Calculated properties

crystal	space group	method	remark	result
GeRb2S3	C2/m	r²SCAN+rVV10	-	total magnetic moment per formula unit 0.00 μ_B
gamma′-Ni3Al	Pm-3m	PBEsol	-	total magnetic moment 0.68 μB/formula unit
HfO5Ti3	Cm	r²SCAN+U	-	net moment 0.43 μB/formula unit
CsVBr3	P63/mmc	PBEsol	other calculations of this phase find no net moment	magnetic moment 3.00 μB per formula unit
low-temperature AsLi3O4	-	r²SCAN+rVV10	-	total spin moment 0.00 μB per formula unit
HgMg2Ra3	P-3m1	r2SCAN	-	magnetic moment per formula unit 0.00 μB
Sr3Co2O5(OH)2·2H2O	C2	r²SCAN+U+rVV10	-	total spin moment 0.00 μB/formula unit
Li2N4Zr3	P3m1	PBEsol	-	magnetic moment per formula unit 0.00 μB
CrF3Rb	C2/m	MS-B86bl	another spin order may be lower	magnetic moment 4.0 μB per formula unit
pyrite-type MnTe2	Pa-3	r²SCAN+rVV10	-	total magnetic moment per formula unit 0.00 μB
NiO6PbSe2	Cmc21	r²SCAN+U	-	total magnetic moment per formula unit 0.00 μB
AlCaGe	P-6m2	r2SCAN	-	net magnetic moment 0.00 μB per formula unit
HNiTa	Cmc21	r2SCAN	-	net moment per formula unit 0.00 μB
CsRb2MnO4	I-4	PBEsol	another spin order may be lower	magnetic moment 2.0 μB per formula unit
Ba2GdO6Sb double perovskite	-	PBE0	other calculations of this phase find no net moment	magnetic moment per formula unit 7.0 μB
Fe2O6Y	P-31m	r2SCAN	other calculations of this phase find no net moment	total magnetic moment 5.00 μB/formula unit